1. wolframite InTaO4 [P2/c, #13]: PBEsol unit cell volume (12 atoms) 145.3 Å³